K2O3Zr (Pnma, No. 62) by r2SCAN => total magnetic moment 0.00 μB/formula unit
Co4Ir3Ni (P4mm, No. 99) by r2SCAN (remark: another spin order may be lower) => magnetic moment per formula unit 11.07 μB
Rh2Sc5 (C2/c, No. 15) by r2SCAN => total magnetic moment per formula unit 0.00 μB
O5ScYZr (P31m, No. 157) by r2SCAN => total spin moment 0.00 μB/formula unit
Ba7LuO48Ta16 (Cm, No. 8) by B3LYP (remark: the magnetic order is undecided) => net moment per formula unit 1.00 μB
Mg4Ni6SiP (R-3m) by r2SCAN => total spin moment per formula unit 0.00 μB
BaCuO2 (P63/mmc, No. 194) by r2SCAN => M_tot per f.u. 1.0 Bohr magnetons
BiMn2P2 (P63/mmc, No. 194) by rev-vdW-DF2 (remark: another spin order may be lower) => magnetic moment 4.43 μB/formula unit
AlCa2O4 (I4/mmm, No. 139) by r2SCAN => magnetic moment 1.00 μB/formula unit
Li4Pd3 (I4/mmm, No. 139) by LDA => net moment per formula unit 0.00 μB
LaMnO3 (R-3c, No. 167) by r2SCAN => net moment 4.0 μB/formula unit
magnetite (Fe3O4) (Fd-3m) by r2SCAN => magnetic moment 4.00 μB/formula unit
BiBr3 (C2/m, No. 12) by r2SCAN+D4 => total magnetic moment 0.00 μB per formula unit
Al2Fe9Pt (P-3m1, No. 164) by r2SCAN (remark: another spin order may be lower) => net magnetic moment 24.36 μB per formula unit
CoK2Mn2O4 (C2/c, No. 15) by PBE+U => M_tot per f.u. 0.00 Bohr magnetons
Fe5Li4MoO10 (C2, No. 5) by r2SCAN+U => magnetic moment 12.0 μB/formula unit